First-principles data

Cs2GeF6 (Fm-3m) was studied in r²SCAN + SOC, where its spin-orbit splitting energy Δ_0 of the valence band equals 0.032 eV, its hole-band spin splitting equals 0.00 meV, its valence-band spin-splitting coefficient α equals 0.00 eV Å, its conduction-band spin splitting equals 0.00 meV and its SOC-induced spin-splitting parameter α (conduction band) equals 0.00 eV Å.
Within r²SCAN + SOC, Mg₆Sb₂PN (Fm3̄m) is found to have a spin-orbit splitting energy Δ_0 of the valence band of 0.44 eV, a hole-band spin splitting of 0.00 meV, a valence-band spin-splitting coefficient α of 0.00 eV Å, a conduction-band spin splitting of 0.00 meV and a SOC-induced spin-splitting parameter α (conduction band) of 0.00 eV Å.
Within r²SCAN + SOC, KLaS₂ (R3̄m) is found to have a spin-orbit splitting energy Δ_0 of the valence band of 0.11 eV, a hole-band spin splitting of 0.00 meV, a valence-band spin-splitting coefficient α of 0.00 eV Å, a conduction-band spin splitting of 0.00 meV and a SOC-induced spin-splitting parameter α (conduction band) of 0.00 eV Å.
ZnBeTe₂ (Pna2₁) was studied in r²SCAN + SOC, where its spin-orbit splitting energy Δ_0 of the valence band equals 0.91 eV, its hole-band spin splitting equals 0.00 meV, its conduction-band spin splitting equals 0.00 meV and its SOC-induced spin-splitting parameter α (conduction band) equals 0.23 eV Å.
Within r²SCAN + SOC, cubic ZrOS is found to have a spin-orbit splitting energy Δ_0 of the valence band of 0.11 eV, a hole-band spin splitting of 0.00 meV and a conduction-band spin splitting of 23 meV.
wurtzite CdSe (P6₃mc) was studied in r²SCAN + SOC, where its spin-orbit splitting energy Δ_0 of the valence band equals 0.35 eV, its hole-band spin splitting equals 0.00 meV, its conduction-band spin splitting equals 0.00 meV and its SOC-induced spin-splitting parameter α (conduction band) equals 0.06 eV Å.
Within r²SCAN + SOC, AlN (Fm3̄m) is found to have a spin-orbit splitting energy Δ_0 of the valence band of 0.024 eV, a hole-band spin splitting of 0.00 meV, a valence-band spin-splitting coefficient α of 0.00 eV Å, a conduction-band spin splitting of 0.00 meV and a SOC-induced spin-splitting parameter α (conduction band) of 0.00 eV Å.
Within r²SCAN + SOC, Ba₂HgAsP (Cmc2₁) is found to have a spin-orbit splitting energy Δ_0 of the valence band of 0.14 eV, a hole-band spin splitting of 0.00 meV, a valence-band spin-splitting coefficient α of 0.26 eV Å, a conduction-band spin splitting of 7 meV and a SOC-induced spin-splitting parameter α (conduction band) of 0.36 eV Å.
Within r²SCAN + SOC, antifluorite Na₂Te is found to have a spin-orbit splitting energy Δ_0 of the valence band of 0.74 eV, a hole-band spin splitting of 0.00 meV, a valence-band spin-splitting coefficient α of 0.00 eV Å, a conduction-band spin splitting of 0.00 meV and a SOC-induced spin-splitting parameter α (conduction band) of 0.00 eV Å.